When tau-manganese aluminum is calculated with r2SCAN meta-GGA, the unit cell volume is 27.78 Å³ and the number of formula units Z is 1.

When Al11LiNa10O22 (Cm) is calculated with r2SCAN meta-GGA, the unit cell volume (Z = 2) is 1078 Å³.

When KAs3 (I4/mcm) is calculated with DFT (PBEsol), the unit cell volume is 498.4 Å³ and the number of atoms in the cell is 16.

We ran DFT (PBEsol) on CuZrGe (Pnma) and found that its unit cell volume is 189.1 Å³ and its number of atoms in the cell is 12.